Calculated properties

Pt8GeB3 in P-3m1 was studied in DFT (r2SCAN), where its enthalpy of formation equals -0.18 eV atom⁻¹. Within DFT (r2SCAN), Ca3Au2Ge4 in C2/m is found to have a mean atomic volume of 22.8 Å³/atom. Within DFT (r2SCAN), Pd25Ge9 in P-3 is found to have a square root of the c-axis mean-square displacement (MSD) of Pd at 298 K of 0.097 Å, an rms displacement of Pd perpendicular to c at 298 K of 0.101 Å, a square root of the c-axis mean-square displacement (MSD) of Ge at 298 K of 0.091 Å and an rms displacement of Ge perpendicular to c at 298 K of 0.092 Å. Within r²SCAN with HSE06 band edges, an oxygen-site vacancy (V_{O}) in AgC3O5N5 in P21/c (defect on 4e at 0.1, 0.66, 0.47, at the chemical potentials of the phases the host would decompose to) (remark: Its formation energy is below zero at every Fermi level, so either the crystal takes up this defect in bulk, or a competing phase that would limit it isn't listed) is found to have an E_form (EF at midgap) of -1.16 eV. Within DFT (r2SCAN), Fe3NiPd12 in P4/mmm is found to have a Ni magnetic moment of 1.17 μ_B. TlMnNpBr6 in P-31c was studied in r²SCAN+U+rVV10, where its hole eff. mass (ab plane) equals 20 m_0. Within r²SCAN+rVV10, Sn3As4 in P-43m (T/K = 300) is found to have a wavenumber below which vibrational modes carry 50% of the heat current of 42 cm-1 and a wavenumber below which vibrational modes carry 90% of the heat current of 82 cm-1. UPt4Sn in F-43m was studied in DFT (r2SCAN), where its D(E) averaged from about 0.4 eV below to about 0.4 eV above EF equals 0.949 states/eV per atom, its spin polarization near the Fermi level equals 60.41 % and its maximum local spin moment equals 2.236 μ_B. Within optB86b-vdW, MgLuCu3Ag in R3m (in the unit cell of MgScCu3Ag) is found to have a calculated bandgap energy of 0.00 eV. Within OFR2, Cd6S5Se in P3m1 is found to have an orientationally averaged effective hole mass (harmonic average) of 0.393 m_0. Mn3Ge2 in R-3m was studied in DFT (r2SCAN), where its enthalpy of formation equals -0.12 eV atom⁻¹. The (0001) facet of La2Th3 in R-3m was studied in r²SCAN+rVV10, where its surface energy equals 0.79 J m-2.